DFT results

InNi9Sc2 [R-3m] by DFT-r2SCAN => scandium site moment -0.07 μ_B
VO2 [P-1] by DFT-HSE06 => calculated Eg^dir 2.47 eV
Ac2HPO2 [Cmcm] by r2SCAN+D4 => cell volume per atom 19.2 Å3/atom
AgInS2O8 [C2/m], hole carriers by HSE06 with spin–orbit coupling (remark: The holes are so heavy that they may hop rather than move in bands, which the calculation assumes) => max. power factor/τ (T = 300 K) 14 ×10¹⁰ W/(m K² s), max. power factor/τ (T = 600 K) 14 ×10¹⁰ W/(m K² s), max. power factor/τ (T = 900 K) 13 ×10¹⁰ W/(m K² s)
B20 ruthenium monosilicide, Ga-on-Si substitution, under the most favorable growth conditions for the defect by r2SCAN with HSE06 band edges => defect formation energy at mid-gap 0.34 eV
distorted trirutile Ta2CrO6 by r2SCAN+U => calculated band-gap energy 0.39 eV
Ca2RbCsP2 [P4mm] by DFT (LDA) => ΔEf -0.94 eV atom⁻¹
Pd5Sr2As2 [P4/mmm] by DFT-r2SCAN => cell volume per atom 20.0 Å3/atom
SnY2At2 [R-3m] by r2SCAN+rVV10 => shortest Y–Sn bond length 3.04 angstrom, shortest Y–At bond length 3.26 angstrom
C7H15NaO7Te [P21] by DFT-HSE06 => calculated Eg^dir 4.77 eV, bandgap calculated with spin–orbit coupling (SOC) 4.42 eV, calculated min. direct gap (incl. SOC) 4.77 eV
cobalt hydroxybromide (Co2(OH)3Br) [C2/m] by r2SCAN+U => mean Bader atomic volume of cobalt 10.3 Å^3, mean Bader atomic volume of oxygen 14.4 Å^3, mean Bader atomic volume of hydrogen 2.5 Å^3, mean Bader atomic volume of bromine 31.4 Å^3
UY3Na4Se8 [R-3m] by r2SCAN+rVV10 shifted to the HSE06 gap => static refractive index n(0) 2.46, clamped-ion dielectric permittivity ε(∞) 6.07, real refractive index (589 nm) 2.24, Δn (long-wavelength limit) 0.272, birefringence at a wavelength of 589 nm 0.104, direct optical absorption onset E_onset at 1 μm⁻¹ 1.11 eV
BaAs [P-6m2] by DFT (LDA) => frequency of the lowest Γ-point optical mode (negative values denote imaginary frequencies) 83.62 cm-1
Sr4As2O(1 0 3) slab [I4/mmm], terminated by a half layer of Sr, with As beneath by r2SCAN+rVV10 => surface energy σ 0.87 J m-2
AgPt4B [C2/c] by DFT-r2SCAN => cell volume per atom 14.6 Å3/atom
TiSi2(010) (Cmcm) contact to Mg2Sn(111) by r2SCAN+rVV10 with HSE06 band edges (remark: this method failed a lab check: a barrier's change between two metals on one substrate) => n-type SBH 0.05 eV, p-type SBH -0.01 eV
BeZnSe2 [Pmn21] by DFT-r2SCAN => bulk modulus divided by modulus of rigidity 1.75, vl 5.08 km s⁻¹, transverse sound velocity 2.89 km s⁻¹, Debye sound velocity vD 3.22 km s⁻¹, Debye temperature (ΘD) 354 K, minimum phonon thermal conductivity 0.83 W/(m·K)
BaTe4O9 [C2/c] by RPBE => static εr 20.1 [experimental value: BaTe4O9 (phase not stated): static permittivity = 17.5 (ceramic, microwave frequency (GHz))]
InIrRuHf [F-43m] by DFT-PBEsol => shear modulus 107 GPa, Young's modulus (Y) 276 GPa
RbReF8 [P4/nmm] by DFT-r2SCAN => electric field gradient (EFG) Vzz at rubidium nuclei 3.26 ×10²¹ V/m², (Vxx − Vyy)/Vzz at the Rb site 0.00, Rb NQCC (absolute value) 10.5 MHz, highest pure quadrupole resonance frequency of rubidium 5.26 MHz, electric field gradient (EFG) Vzz at rhenium nuclei 23.6 ×10²¹ V/m², (Vxx − Vyy)/Vzz at the Re site 0.00
defect chalcopyrite zinc gallium selenide by DFT-r2SCAN => valence-band hole effective mass within the ab plane 0.83 m0, mh* (∥ c) 0.80 m0
AlGaAs2(100) [zincblende (110)]/CuGaO2(01-12) stack by r2SCAN+rVV10 with HSE06 band edges => valence band step from CuGaO2 to AlGaAs2 0.81 eV, conduction band step from CuGaO2 to AlGaAs2 0.12 eV
monoclinic zirconium dioxide, Y-on-Zr substitution paired with a Nb-on-Zr substitution by DFT-HSE06 => (+/0) defect level above the top of the valence band 0.33 eV, (+/0) defect level below the bottom of the conduction band 4.88 eV, (0/-) defect level above the top of the valence band 4.02 eV, (0/-) defect level below the bottom of the conduction band 1.19 eV, (-/2-) defect level above the top of the valence band 4.62 eV, (-/2-) defect level below the bottom of the conduction band 0.58 eV
Sc5PdPt4 [P4/mmm] by DFT-r2SCAN => plasma frequency 6.49 eV, root-mean-square Fermi velocity 7.24 ×10⁵ m/s, ρ0λ product 8.74 ×10⁻¹⁶ Ω m², smallest principal plasma frequency 5.92 eV, largest principal plasma frequency 6.76 eV, resistivity–mean free path product along the best axis 8.12 ×10⁻¹⁶ Ω m²